{"formula": "SrHfN2", "sg": "No. 129", "xc": "r2SCAN+SOC", "cell volume V (Z = 2) [Å³]": 133.1, "volume per atom [Å³]": 16.63}
{"formula": "TaTe3", "sg": "No. 63", "xc": "rev-vdW-DF2", "cell volume V [Å³]": 425.0, "number of formula units Z": 4}
{"formula": "Pb5SSeTe3", "sg": "No. 160", "xc": "GGA-PBEsol", "cell volume V (hexagonal axes) [Å³]": 920.7, "number of formula units Z": 3}
{"formula": "Fe6CoRh4Ga", "sg": "No. 47", "xc": "r²SCAN", "cell volume V [Å³]": 154.4, "number of formula units Z": 1}
{"formula": "Cu6AlGe", "sg": "No. 25", "xc": "optB88-vdW", "cell volume V [Å³]": 101.4, "number of formula units Z": 1}
{"formula": "Zr7Pd3", "sg": "No. 186", "xc": "r²SCAN", "cell volume V [Å³]": 426.6, "number of formula units Z": 2}
{"formula": "YGe2TaO8", "sg": "No. 119", "xc": "GGA-PBE", "cell volume V (24 atoms) [Å³]": 292.8, "volume per atom [Å³]": 12.20}
{"formula": "NaAu2Sn", "sg": "Cmcm", "xc": "r²SCAN", "cell volume V [Å³]": 351.7, "number of atoms in the cell": 16}
{"formula": "TiRh4Zn2Ge", "sg": "No. 107", "xc": "SevenNet-l3i5 (machine-learned potential)", "cell volume V [Å³]": 449.9, "number of formula units Z": 4}
{"formula": "Zr6VSb2", "sg": "No. 189", "xc": "r²SCAN", "cell volume V (Z = 1) [Å³]": 198.0}
{"formula": "LaAuSb2", "sg": "No. 129", "xc": "AM05", "cell volume V (8 atoms) [Å³]": 202.2}
{"formula": "Ag8Al", "sg": "No. 139", "xc": "GFN1-xTB (tight binding)", "cell volume V (18 atoms) [Å³]": 333.7}
{"formula": "HfMoAs2", "sg": "Imm2", "xc": "GGA-PBEsol", "cell volume V (Z = 2) [Å³]": 138.5}
{"formula": "Ni3InIO8", "sg": "No. 166", "xc": "r2SCAN+U", "cell volume V (hexagonal axes) [Å³]": 549.9, "number of atoms in the cell": 39}
{"formula": "Mn2GaSi", "sg": "No. 139", "xc": "r²SCAN", "cell volume V [Å³]": 104.9, "number of atoms in the cell": 8, "volume per atom [Å³]": 13.11}
{"formula": "ThNiSn", "sg": "F-43m", "xc": "r²SCAN", "cell volume V (12 atoms) [Å³]": 282.5}
{"formula": "hydrazinium pentazolate", "sg": "No. 14", "xc": "r2SCAN+rVV10", "cell volume V (48 atoms) [Å³]": 403.2}
{"formula": "ZnCdSSe", "sg": "No. 6", "xc": "r²SCAN", "cell volume V [Å³]": 191.7, "number of atoms in the cell": 8, "volume per atom [Å³]": 23.97}
{"formula": "TlAsS2", "sg": "No. 14", "xc": "AM05", "cell volume V (Z = 8) [Å³]": 855.0, "volume per atom [Å³]": 26.72}
{"formula": "VCu2", "sg": "No. 139", "xc": "r²SCAN", "cell volume V [Å³]": 72.09, "number of atoms in the cell": 6}
{"formula": "BaCaZr2O6", "sg": "No. 65", "xc": "MACE-MPA-0 (machine-learned potential)", "cell volume V (20 atoms) [Å³]": 293.1}
{"formula": "Ba2PbHfO6", "sg": "Fm-3m", "xc": "HSE", "cell volume V [Å³]": 600.0, "number of formula units Z": 4}
{"formula": "CaBiO2I", "sg": "No. 63", "xc": "r²SCAN", "cell volume V (Z = 4) [Å³]": 434.6}
{"formula": "Mg3Cd2ZnTe6", "sg": "No. 115", "xc": "PET-OMat-S (machine-learned potential)", "cell volume V [Å³]": 411.3, "number of formula units Z": 1}